DFT results

We ran DFT (PBEsol) on the (101) surface of MnAl (P4/mmm) (12.8 Å film) and found that its magnetization M is 1.19 μ_B/atom. We ran v2-sregTM on Mn3B4 (Immm) (P = 8 GPa) and found that its magnetization M is 0.84 μ_B/atom. We ran DFT (r2SCAN) on HfCrMn (Pm) and found that its magnetization M is 0.02 μ_B/atom. When cubic ferrosoferric oxide (uniaxial strain ε = -1.5% along [001]) is calculated with DFT (r2SCAN), the magnetization M is 2.00 μ_B/atom. Experimentally, unstrained Fe3O4 (magnetite, Fd-3m) has a saturation moment per atom of 0.586 μB (0 K). We ran DFT (r2SCAN) on Y4C5 (Pbam) and found that its magnetization M is 0.00 μ_B/atom. We ran hybrid DFT (HSE06) on Er2O2Se (P-3m1) and found that its magnetization M is 1.20 μ_B/atom. When PbCu2HgSeS3 (Cm) is calculated with DFT (r2SCAN), the magnetization M is 0.00 μ_B/atom. When SnI2Cl2 (C2/c) is calculated with r²SCAN+rVV10, the magnetization M is 0.00 μ_B/atom. When FeInZrS3 (Cmcm) is calculated with DFT (r2SCAN), the magnetization M is 0.50 μ_B/atom. When RbFeF6 (R-3m) (using the RbRuF6 cell parameters) is calculated with r²SCAN+SOC, the magnetization M is 0.37 μ_B/atom. We ran r²SCAN+rVV10 on Sr2MgH6 (P-3m1) and found that its magnetization M is 0.00 μ_B/atom. We ran DFT (r2SCAN) on Sr3Th2PuN6 (C2/m) and found that its magnetization M is 0.33 μ_B/atom. When KPt2Se3 (R-3m) is calculated with optB86b-vdW, the magnetization M is 0.00 μ_B/atom. We ran r²SCAN+rVV10 on BiMnSe2I (C2/m) and found that its magnetization M is 0.00 μ_B/atom. When URuGa (P-62m) is calculated with AM05, the magnetization M is 0.44 μ_B/atom. When Sr4Ir2O9 (P-3m1) is calculated with hybrid DFT (HSE06), the magnetization M is 0.27 μ_B/atom. We ran hybrid DFT (HSE06) on a (100) slab of MnFeCoNi (I-4m2) (thickness t = 3.5 Å) and found that its magnetization M is 2.50 μ_B/atom. When K3Mg2PdF9 (P-3m1) is calculated with DFT (r2SCAN), the magnetization M is 0.00 μ_B/atom. When CaOs3PtSb12 (R-3) is calculated with DFT (r2SCAN), the magnetization M is 0.00 μ_B/atom. We ran DFT (r2SCAN) on LiMgTi2TaC2O3 (P63mc) and found that its magnetization M is 0.00 μ_B/atom. We ran DFT (r2SCAN) on Sc3TeS (P21/m) and found that its magnetization M is 0.00 μ_B/atom. We ran hybrid DFT (HSE06) on Mg2ZnS3 (I-4m2) and found that its magnetization M is 0.00 μ_B/atom. We ran r²SCAN+U+rVV10 on CaMnCl6 (C2) and found that its magnetization M is 0.38 μ_B/atom. When Na3Cr(AsO4)(CO3) (P21/m) is calculated with r²SCAN+U, the magnetization M is 0.00 μ_B/atom. We ran DFT (r2SCAN) on Ti5V7 (P-3m1) and found that its magnetization M is 0.00 μ_B/atom. When Ni29Ir2O32 (Cm) is calculated with r²SCAN+U, the magnetization M is 0.03 μ_B/atom. We ran r²SCAN+rVV10 on Ag2HgGeTe4 (I-4) and found that its magnetization M is 0.00 μ_B/atom. We ran r²SCAN+rVV10 on Mn2TiSe6 (C2/m) and found that its magnetization M is 0.00 μ_B/atom. When Ba2Cu3Ag14 (R-3m) is calculated with DFT (r2SCAN), the magnetization M is 0.00 μ_B/atom. When YSc2Pt (Cmcm) is calculated with DFT (r2SCAN), the magnetization M is 0.00 μ_B/atom. We ran r²SCAN+U on Na2CuScF7 (Pnma) and found that its magnetization M is 0.00 μ_B/atom. We ran SOGGA11 on ErPtSb (F-43m) and found that its magnetization M is 0.93 μ_B/atom.